Calculated properties

BaFeN₄Pu₂ in Cmcm
functional: HSE06
calculated single-spin-channel band gap: 2.32 eV

Ba₂Ca₂Ge₂N₆Sr in C2/c, gap: HSE06, wavelength: 193, period: 100, width: 30, height: 150
functional: r2SCAN with the gap of HSE06, with independent particles
n_film(193 nm): 2.31
film extinction coefficient at 193 nm: 1.19

TaGeAs in P4/nmm
functional: r2SCAN
reflectance at a wavelength of 450 nm: 49 %
reflectance at a wavelength of 550 nm: 47 %
reflectance at a wavelength of 633 nm: 48 %
reflectance at a wavelength of 650 nm: 47 %

AgBaBrSe in R3̄m
functional: r2SCAN+rVV10
E_above_hull: 84 meV/atom
E_coh: 3.92 eV per atom
volumetric mass density: 5.38 g/cm^3

zircon-type BO₄Ta
functional: r2SCAN
Ta 5d electron count per atom (filled states): 2.3
occupied Ta 5d band centre relative to the VBM: -4.40 eV
B 2p electron count per atom (filled states): 1.0
occupied B 2p band centre relative to the VBM: -5.56 eV
O 2p electron count per atom (filled states): 4.9
occupied O 2p band centre relative to the VBM: -3.26 eV

tetragonal MgGeP₂(110) with a trigonal Se(101̄0) overlayer
functional: r2SCAN+rVV10
work of separation W_sep: 0.48 J/m²
shortest nearest-neighbor distance across the interface: 2.22 Å
interface dipole barrier: 0.13 eV

two-layer pseudowollastonite (CaO₃Si) in C2/c, (001) biaxial strain, ε = +2%
functional: LDA
calculated lowest direct bandgap: 4.792 eV

KMnScTe₃ in Cmcm
functional: r2SCAN+rVV10
abs(m_spin) on Mn (SOC): 4.17 Bohr magnetons